{"compound": "O3-LiTiS2", "method": "DFT (r2SCAN)", "field gradient's asymmetry (S)": 0.00, "quadrupole coupling size (S) [MHz]": 0.843, "highest NQR line (S) [MHz]": 0.421}
{"compound": "CoNi2AuAl4", "space_group": "R-3m", "method": "DFT (r2SCAN)", "field gradient's asymmetry (Co)": 0.00, "field gradient Vzz (Ni) [×10²¹ V/m²]": 1.00, "field gradient's asymmetry (Ni)": 0.00}
{"compound": "HfPd12Au6", "space_group": "R-3", "method": "DFT (r2SCAN)", "field gradient's asymmetry (Hf)": 0.00}
{"compound": "ScZrRhAu", "space_group": "P4mm", "method": "DFT (r2SCAN)", "field gradient's asymmetry (Rh)": 0.00}
{"compound": "LiZrSe2", "space_group": "P-3m1", "method": "DFT (r2SCAN)", "field gradient's asymmetry (Se)": 0.00}
{"compound": "LaSc2O4", "space_group": "Fd-3m", "method": "DFT (r2SCAN)", "field gradient's asymmetry (O)": 0.00, "quadrupole coupling size (O) [MHz]": 1.49, "highest NQR line (O) [MHz]": 0.448}
{"compound": "RhIr2InB", "space_group": "P4/mmm", "method": "DFT (r2SCAN)", "field gradient's asymmetry (Rh)": 0.00, "field gradient Vzz (In) [×10²¹ V/m²]": -1.43, "field gradient's asymmetry (In)": 0.00, "quadrupole coupling size (In) [MHz]": 26.7, "highest NQR line (In) [MHz]": 4.45}
{"compound": "HoIr3B2", "space_group": "P6/mmm", "method": "DFT (r2SCAN)", "field gradient's asymmetry (B)": 0.00}